TPSS predicts that ordered Ga<sub>0.5</sub>Al<sub>0.5</sub>Sb in P-4m2 has a unit cell volume (4 atoms) of 118.7 Å³ and a volume per atom of 29.66 Å³.
r2SCAN+rVV10 gives the potassium lithium hafnium telluride K<sub>3</sub>LiHf<sub>2</sub>Te<sub>6</sub> in C2/m a unit cell volume of 765.6 Å³ and a number of formula units Z of 2.
SG4 gives AlGaAsSb in Pmm2 a unit cell volume (4 atoms) of 102.4 Å³ and a volume per atom of 25.61 Å³.
r2SCAN+rVV10 gives SbBr<sub>3</sub> in C2/m a unit cell volume (Z = 4) of 538.3 Å³.
DFT-PBEsol predicts that the titanium niobium antimonide Ti<sub>2</sub>NbSb in Ama2 has a unit cell volume (Z = 4) of 278.0 Å³ and a volume per atom of 17.38 Å³.
rev-vdW-DF2 predicts that In<sub>2</sub>STe<sub>2</sub> in P2/m has a unit cell volume (Z = 2) of 281.1 Å³.
DFT-PBEsol gives Sr2ZrTiO6 in I4/m a unit cell volume (20 atoms) of 254.7 Å³.
r2SCAN+rVV10 gives the magnesium beryllium telluride MgBeTe<sub>2</sub> in Pmc2<sub>1</sub> a unit cell volume of 220.8 Å³, a number of formula units Z of 2 and a volume per atom of 27.60 Å³.
DFT (LDA) gives Hf<sub>2</sub>CN in C2/m a unit cell volume (16 atoms) of 185.2 Å³ and a volume per atom of 11.57 Å³.
DFT-PBEsol predicts that the zirconium vanadium nitride Zr<sub>2</sub>VN<sub>3</sub> in Immm has a unit cell volume of 130.4 Å³ and a number of atoms in the cell of 12.
r2SCAN+D3(BJ)-ATM+SOC gives the barium phosphide Ba<sub>2</sub>P in Fd-3m a unit cell volume (Z = 16) of 2356 Å³.
rev-vdW-DF2 gives SnNCl in Pmmn a unit cell volume (Z = 2) of 118.0 Å³.
DFT-PBEsol predicts that the zinc gallium bismuth oxide Zn<sub>2</sub>GaBiO<sub>6</sub> in R3 has a unit cell volume (hexagonal axes) of 331.8 Å³ and a number of formula units Z of 3.
DFT-PBEsol predicts that TiCrC2 in R-3m has a unit cell volume (hexagonal axes, Z = 3) of 107.2 Å³.
SevenNet-0 (machine-learned potential) predicts that the lutetium niobium vanadium oxide Lu<sub>2</sub>NbVO<sub>8</sub> in I-4 has a unit cell volume (24 atoms) of 285.3 Å³.
r2SCAN-L gives the barium nickel arsenide BaNiAs in P-6m2 a unit cell volume of 72.09 Å³, a number of atoms in the cell of 3 and a volume per atom of 24.03 Å³.